Simulation summary

* orthorhombic manganese(III) orthophosphate (Pnma): r²SCAN+U net magnetization 0.00 μB/atom
* Co2Ag2CuRh (C2/m): GGA-PBEsol net magnetization 0.70 μB/atom
* tetragonal Ba$_{2}$IrCuO$_{6}$ (I4/m): HSE (remark: doubtful) net magnetization 0.20 μB/atom
* orthorhombic Na$_{3}$La$_{2}$(BO$_{3}$)$_{3}$ (Amm2): r²SCAN net magnetization 0.00 μB/atom
* cubic NaBa$_{2}$BrO$_{6}$ (Fm$\bar{3}$m): r²SCAN net magnetization 0.00 μB/atom
* orthorhombic Bi$_{3}$MnO$_{6}$ (Cmc2$_{1}$): r²SCAN+U net magnetization 0.40 μB/atom
* Ti$_{2}$AlC MAX phase (P6$_{3}$/mmc): BEEF-vdW net magnetization 0.00 μB/atom
* hexagonal Nb$_{2}$Cu$_{3}$Al (10$\bar{1}$0) surface (P6$_{3}$/mmc), 8.5 Å thin film: HSE net magnetization 0.07 μB/atom
* Sc8CuIn3 (P63mc): r²SCAN net magnetization 0.13 μB/atom
* HfMnB3 (Cmcm): r²SCAN net magnetization 0.00 μB/atom
* Y3Ag2In4 (C2/m): r²SCAN net magnetization 0.08 μB/atom
* monoclinic Y$_{8}$Cu$_{3}$Si$_{3}$S$_{21}$ (P2$_{1}$): r²SCAN net magnetization 0.00 μB/atom